Formula, Symmetry, Functional, Remark, Result
CuCoPd2As2, P-4m2, PBEsol, -, unit cell volume 83.82 Å³; number of atoms in the cell 6; volume per atom 13.97 Å³
Ti2TaMo5, P42/mmc, EAM (force field), -, cell volume V 259.8 Å³; number of formula units Z 2; volume per atom 16.23 Å³
AgAlSe2, P42/m, HSE06, -, conventional cell volume 262.1 Å³; number of formula units Z 2
Ta4Ru2NiAl9, No. 99, PBEsol, -, unit cell volume (16 atoms) 240.1 Å³; volume per atom 15.00 Å³
AlOCl, No. 59, r2SCAN, -, volume of the conventional unit cell 92.34 Å³; number of formula units Z 2
Cu3AsS4, No. 31, LDA, -, unit cell volume 276.3 Å³; number of atoms in the cell 16
Sr4In2Zn6Sn3Ge5, Fmm2, PBEsol, -, unit cell volume 1807 Å³; number of formula units Z 4; volume per atom 22.58 Å³
NaAgSe, No. 129, PBE, -, unit-cell volume (Z = 2) 134.2 Å³; volume per atom 22.37 Å³
LuScZr2O7, No. 74, PBEsol, -, conventional cell volume (44 atoms) 538.7 Å³
TiPt3Al8, No. 21, EAM (force field), doubtful: it relaxed to a cell whose proportions differ from the given one's by over 8%, unit cell volume 419.2 Å³; number of atoms in the cell 24
Zr5SSe9, No. 8, r²SCAN+D3(BJ), -, cell volume 758.2 Å³; number of formula units Z 2
Fe2Co3Al, No. 123, EAM (force field), -, unit cell volume 71.48 Å³; number of atoms in the cell 6
gamma-ZrH, No. 131, PBEsol, -, unit cell volume 50.86 Å³; number of formula units Z 2
AlB2-type MgB2, No. 191, PBEsol, -, cell volume (3 atoms) 28.45 Å³
Ti6Mo5Ni, No. 65, r2SCAN, -, unit cell volume (24 atoms) 366.2 Å³; volume per atom 15.26 Å³
Ba5Sb2OTe, No. 123, MACE-MPA-0 (machine-learned potential), -, volume of the unit cell (9 atoms) 354.5 Å³